Compound  Space group  Functional  Result
HgSiF6  R-3  HSE  volume of the conventional unit cell (hexagonal axes) 324.5 Å³; number of atoms in the cell 24
Cu3AuO2  No. 3  HISS  volume of the conventional unit cell 168.8 Å³; number of atoms in the cell 12
Ga4Bi2SeS  I-4m2  r²SCAN+D3(BJ)  volume of the conventional unit cell 359.4 Å³; number of atoms in the cell 16; volume per atom 22.46 Å³
Cd5S3Se2  R-3m  WC  cell volume (hexagonal axes) 619.2 Å³; number of formula units Z 3
LaCe2YO6  P3m1  r²SCAN  unit cell volume 153.7 Å³; number of formula units Z 1; volume per atom 15.37 Å³
Ir2Rh  No. 123  r²SCAN  cell volume V (6 atoms) 84.24 Å³
Ru5Nb  No. 189  PET-OMAD-S (machine-learned potential)  cell volume V 83.72 Å³; number of atoms in the cell 6; volume per atom 13.95 Å³
Pt2CoSc3  No. 123  HSE  unit cell volume (Z = 1) 103.7 Å³